Calculated properties

Calculations on C15 Ir2Th with r²SCAN yield a root-mean-square Fermi speed ⟨v_F²⟩^(1/2) of 3.35 10⁵ m/s, an a-axis plasma frequency of 4.13 eV, an ω_p,b of 4.13 eV and an unscreened plasma frequency along c of 4.13 eV.
Calculations on Al3Li3Zn5 (P3m1) with r²SCAN yield a root-mean-square Fermi speed ⟨v_F²⟩^(1/2) of 8.18 10⁵ m/s, an a-axis plasma frequency of 6.67 eV, an ω_p,b of 6.67 eV and an unscreened plasma frequency along c of 4.98 eV.
Calculations on As2HfTe2Zr2 (R-3m) with r²SCAN yield a root-mean-square Fermi speed ⟨v_F²⟩^(1/2) of 4.68 10⁵ m/s, an a-axis plasma frequency of 3.64 eV, an ω_p,b of 3.64 eV, an unscreened plasma frequency along c of 1.22 eV and an intermediate-to-minimum plasma frequency ratio of 3.0.
Calculations on C2NbTi (R-3m) with r²SCAN yield a root-mean-square Fermi speed ⟨v_F²⟩^(1/2) of 6.84 10⁵ m/s, an a-axis plasma frequency of 5.80 eV, an ω_p,b of 5.80 eV and an unscreened plasma frequency along c of 6.03 eV.
Calculations on Ag3Ti4 (I4/mmm) with r²SCAN yield a root-mean-square Fermi speed ⟨v_F²⟩^(1/2) of 4.63 10⁵ m/s, an a-axis plasma frequency of 4.03 eV, an ω_p,b of 4.03 eV and an unscreened plasma frequency along c of 4.15 eV.
Calculations on Nb2WZr (Fm-3m) with r²SCAN yield a root-mean-square Fermi speed ⟨v_F²⟩^(1/2) of 5.31 10⁵ m/s, an a-axis plasma frequency of 7.70 eV, an ω_p,b of 7.70 eV and an unscreened plasma frequency along c of 7.70 eV.
With r²SCAN, we obtain for SbTe4 (C2/m) a root-mean-square Fermi speed ⟨v_F²⟩^(1/2) of 7.84 10⁵ m/s, an a-axis plasma frequency of 5.20 eV, an ω_p,b of 4.60 eV and an unscreened plasma frequency along c of 4.12 eV.